Simulation summary

Within r2SCAN shifted to the HSE06 gap, Y(CO3)F (P-62m) is found to have a long-wavelength refractive index of 1.73, an electronic dielectric constant of 2.98, a refractive index at a wavelength of 589 nm of 1.74, a static electronic birefringence of 0.083, a double refraction for 589 nm light of 0.088 and an Abbe number Vd of 63.
Within r2SCAN, Mg2Ca6Ba (P4/mmm) is found to have a ⟨V_Bader⟩(Ba) of 38.6 Å^3, a ⟨V_Bader⟩(Ca) of 36.1 Å^3 and a ⟨V_Bader⟩(Mg) of 63.5 Å^3.
Within r2SCAN+rVV10, non-crystalline Hf–Al–O–N (30.4 at.% Hf, 9.6 at.% Al, 30 at.% O and 30 at.% N) (remark: a learned potential made the glass) is found to have a ρ of 8.84 g cm⁻³.
Within r2SCAN, Fe3PdB2 (Fmm2) is found to have an electronic density of states near the Fermi level (within about 0.4 eV) of 0.410 states/eV per atom, a spin polarization near EF of -45.12 %, a largest normal-mode wavenumber at the simulation cell's Brillouin-zone center of 522.3 cm-1 and a largest single-site spin moment (m_max) of 2.761 Bohr magnetons.